Simulation summary

Crystal, Symmetry, Case, Functional, Result
BaCaZnIn, F-43m, -, DFT (r2SCAN), reflectance (450 nm) 62 %; reflectance (550 nm) 62 %; reflectance (633 nm) 59 %; reflectance (650 nm) 58 %
YAgZnIn, F-43m, -, DFT (r2SCAN), calculated band gap 0.00 eV
wurtzite ZnSe, P63mc, (11-20) surface, the study of adsorption in HSE06+D4 (starting from r²SCAN's structures), adsorption energy of CO by HSE06+D4 -0.36 eV
La2CrN3, Immm, -, DFT (r2SCAN), net magnetic moment 0.00 μB per atom
C8H10N4OS2, P21, -, r²SCAN+rVV10, formation energy -0.06 eV per atom
Eu3Bi2S4F4, I4/mmm, "2D form, layer number N = 1", r²SCAN+D3(BJ), formation energy -2.52 eV per atom
MgNiGe2O6, C2/c, at 600 K, r²SCAN+U, lattice thermal conductivity 3.9 W/(m K); isotopically pure lattice thermal conductivity 3.9 W/(m K); lattice thermal conductivity in 100 nm grains 3.0 W/(m K); lattice thermal diffusivity 1.2 mm²/s; isochoric heat capacity 3.21 MJ/(m³ K); heat capacity weighted anharmonic linewidth percent of frequency 3.9
K2RuF5, C2/m, -, DFT (r2SCAN), energy above hull 48 meV/atom; cohesive energy 4.06 eV/atom; density 3.70 g/cm³